Calculated properties

LiCuCoF6 [P42nm]; r2SCAN+U; electron density of states mass 18 m_e; effective density of conduction states at 300 K 1.9e+21 per cm³; distance to the next conduction band of its spin 0.00 eV; hole density of states mass 46 m_e; effective density of valence states at 300 K 7.7e+21 per cm³; distance to the next valence band of its spin 0.00 eV
C36H30As2N2O4Pd [P-1]; r2SCAN+rVV10; electron density of states mass 5.8 m_e; effective density of conduction states at 300 K 3.5e+20 per cm³; distance to the next conduction band 0.17 eV; hole mass 32 m_e; hole density of states mass 13 m_e; effective density of valence states at 300 K 1.1e+21 per cm³
C12H12CoN4O4 [C2/c]; r2SCAN+rVV10; electron density of states mass 22 m_e; effective density of conduction states at 300 K 2.6e+21 per cm³; distance to the next conduction band of its spin 0.57 eV; hole density of states mass 16 m_e; effective density of valence states at 300 K 1.6e+21 per cm³; distance to the next valence band of its spin 0.18 eV
Fr3MnCl5 [I4/mcm]; r2SCAN+U+rVV10; electron density of states mass 0.23 m_e; effective density of conduction states at 300 K 2.7e+18 per cm³; distance to the next conduction band of its spin 1.69 eV; distance to the conduction bottom of the other spin 0.29 eV; hole mass 3.5 m_e; hole density of states mass 4.2 m_e
magnesium nitrate [Pa-3]; DFT (r2SCAN); electron density of states mass 41 m_e; effective density of conduction states at 300 K 6.6e+21 per cm³; distance to the next conduction band 0.00 eV; hole mass 45 m_e; distance to the next valence band 0.00 eV
CsBa2Ni2H11 [I4/mmm]; DFT (r2SCAN); electron density of states mass 0.76 m_e; effective density of conduction states at 300 K 1.7e+19 per cm³; distance to the next conduction band 1.07 eV; hole mass 1.3 m_e; hole density of states mass 6.7 m_e; effective density of valence states at 300 K 4.4e+20 per cm³
Hg2PdF4 [Immm]; r2SCAN+rVV10; electron density of states mass 4.0 m_e; effective density of conduction states at 300 K 2e+20 per cm³; distance to the next conduction band 0.96 eV; hole mass 0.94 m_e; hole density of states mass 1.5 m_e; effective density of valence states at 300 K 4.7e+19 per cm³
InPS4 [C222_1]; r2SCAN+rVV10; electron density of states mass 0.73 m_e; effective density of conduction states at 300 K 1.6e+19 per cm³; distance to the next conduction band 0.01 eV; hole mass 1.1 m_e; hole density of states mass 1.0 m_e; effective density of valence states at 300 K 2.6e+19 per cm³
Rb2(PF6)F2 [C2/m]; DFT (r2SCAN); electron density of states mass 24 m_e; effective density of conduction states at 300 K 3e+21 per cm³; distance to the next conduction band of its spin 4.60 eV; distance to the conduction bottom of the other spin 4.62 eV; hole density of states mass 21 m_e; effective density of valence states at 300 K 2.4e+21 per cm³
LiBaMnO3 [Cmcm]; r2SCAN+U; electron density of states mass 4.6 m_e; effective density of conduction states at 300 K 2.5e+20 per cm³; distance to the next conduction band of its spin 2.01 eV; hole mass 6.3 m_e; hole density of states mass 9.8 m_e; effective density of valence states at 300 K 7.7e+20 per cm³
SrRu2O6 [P-31m]; DFT (r2SCAN); electron density of states mass 5.8 m_e; effective density of conduction states at 300 K 3.5e+20 per cm³; distance to the next conduction band of its spin 0.08 eV; hole mass 1.8 m_e; hole density of states mass 5.0 m_e; effective density of valence states at 300 K 2.8e+20 per cm³
ErYO2(OH)2 [Pm]; DFT (r2SCAN); electron density of states mass 0.49 m_e; effective density of conduction states at 300 K 8.5e+18 per cm³; distance to the next conduction band 0.48 eV; hole mass 1.6 m_e; hole density of states mass 2.4 m_e; effective density of valence states at 300 K 9.4e+19 per cm³